Computed values

Crystal, Space group, Method, Remark, Result
Hf2MoPd, "P4/mmm, no. 123", PET-MAD-S 1.6 (machine-learned potential), -, volume of the unit cell (Z = 1) 72.61 Å³
KGaI2, "Cmcm, no. 63", r²SCAN+rVV10, -, unit cell volume (16 atoms) 601.8 Å³
rutile TiO2, P42/mnm, PET-OMat-S (machine-learned potential), -, unit-cell volume (Z = 2) 64.21 Å³
LaIn2Sb, "P4/mmm, no. 123", r²SCAN+rVV10, -, unit cell volume 108.8 Å³; number of atoms in the cell 4
BeGa2SiAs4, "I-4, no. 82", r²SCAN, -, cell volume (16 atoms) 331.5 Å³
BaPb2O4, "C2/m, no. 12", r²SCAN, -, unit-cell volume (Z = 4) 495.3 Å³
Nb7Sn, I4/mmm, GGA-PBEsol, -, cell volume (Z = 2) 287.6 Å³
C6H5ClN2, "P-1, no. 2", r²SCAN+D3(BJ)-ATM, -, unit cell volume (28 atoms) 319.2 Å³
C11H14N4, "P-1, no. 2", r²SCAN+rVV10, -, cell volume (Z = 2) 490.1 Å³
Ca2Sb2O2Se3, "C2/m, no. 12", r²SCAN, -, unit cell volume (Z = 2) 396.9 Å³
InGe2, "C2/m, no. 12", HSE, doubtful, cell volume 127.7 Å³; number of atoms in the cell 6
RbAgCrTe3, P21/m, r²SCAN+rVV10, -, unit cell volume 357.7 Å³; number of formula units Z 2
wurtzite CdS, P63mc, GGA-PBEsol, -, volume of the unit cell 98.89 Å³; number of formula units Z 2; volume per atom 24.72 Å³
Ca3Ni8Cd, "R-3m, no. 166", r²SCAN, -, "conventional cell volume (hexagonal axes, Z = 3) 547.9 Å³; volume per atom 15.22 Å³"
hP6-tungsten diboride, -, optB86b-vdW, -, unit cell volume (Z = 2) 57.36 Å³; volume per atom 9.560 Å³
CuHgSI, Pna21, r²SCAN, -, cell volume V 424.3 Å³; number of formula units Z 4; volume per atom 26.52 Å³
CsTaS5, "P21, no. 4", r²SCAN+rVV10, -, unit cell volume 385.4 Å³; number of formula units Z 2
CuHfTiSb3, "Pmm2, no. 25", PET-OMat-S (machine-learned potential), -, conventional cell volume 125.2 Å³; number of formula units Z 1
CsLuS2, "I-42d, no. 122", HSE, -, volume of the unit cell (Z = 4) 589.9 Å³; volume per atom 36.87 Å³
Mg2Pt3Zn, "R-3m, no. 166", GGA-PBE, -, "unit cell volume (hexagonal axes, Z = 3) 304.7 Å³; volume per atom 16.93 Å³"
antifluorite dilithium telluride, -, RPBE+D3, -, volume of the conventional unit cell 267.6 Å³; number of formula units Z 4
beta-tungsten monoboride, "Cmcm, no. 63", PET-MAD-S 1.6 (machine-learned potential), -, unit-cell volume (Z = 4) 82.77 Å³; volume per atom 10.35 Å³
Cu2Ni2MnF10, "P21/c, no. 14", r²SCAN+U, -, unit cell volume (Z = 2) 347.4 Å³
LaRh2B2N, "I4/mmm, no. 139", r²SCAN-L, -, unit cell volume (12 atoms) 152.7 Å³; volume per atom 12.73 Å³
AgCu2O4, P-1, r²SCAN, -, volume of the unit cell (7 atoms) 86.45 Å³
MgAg8In2, C2/m, r²SCAN, -, unit cell volume 401.2 Å³; number of formula units Z 2
RbCaBi, "P4/nmm, no. 129", r²SCAN, -, cell volume (Z = 2) 258.1 Å³
cubic HfO2, Fm-3m, GGA-PBE, -, cell volume 131.2 Å³; number of atoms in the cell 12
Cs2PbZn2Se4, "C2/m, no. 12", GGA-PBEsol, -, conventional cell volume (Z = 2) 534.6 Å³
BiSb3Se3Te3, "Cm, no. 8", DFT-LDA, -, cell volume (Z = 2) 576.8 Å³
germanium disulphide (GeS2), "P42/mnm, no. 136", r²SCAN, -, volume of the unit cell 121.0 Å³; number of atoms in the cell 6
LaNiGe2Sn, "I4mm, no. 107", DFT-LDA, -, volume of the conventional unit cell (10 atoms) 194.7 Å³